DFT results

At the r2SCAN with the coupling to phonons level, Hf4TiC5 (space group I4/m) shows a Sommerfeld coefficient γ in r2SCAN of 3.48 mJ/(mol K²).
At the r2SCAN with the coupling to phonons level, La2SnSe (space group P4/mmm, tetragonal) shows a Sommerfeld coefficient γ in r2SCAN of 2.05 mJ/(mol K²).
At the r2SCAN with the coupling to phonons level, RaHg (space group Cmcm, orthorhombic) shows a Sommerfeld coefficient γ in r2SCAN of 5.27 mJ/(mol K²).
According to r2SCAN with the coupling to phonons, Ba3Al2Ge4 (space group P31m, trigonal) has a Sommerfeld coefficient γ in r2SCAN of 19.44 mJ/(mol K²).
At the r2SCAN with the coupling to phonons level, LiSc2O3 (space group Cmmm, orthorhombic) shows a Sommerfeld coefficient γ in r2SCAN of 4.52 mJ/(mol K²).
According to r2SCAN with the coupling to phonons, Th2AsTe (space group R-3m, rhombohedral) has a Sommerfeld coefficient γ in r2SCAN of 10.87 mJ/(mol K²).
At the r2SCAN with the coupling to phonons level, Pr3Pt4 (space group R-3, rhombohedral) shows a Sommerfeld coefficient γ in r2SCAN of 10.76 mJ/(mol K²).
According to r2SCAN with the coupling to phonons, Y2Ir3Si (space group R-3m, rhombohedral) has a Sommerfeld coefficient γ in r2SCAN of 13.45 mJ/(mol K²).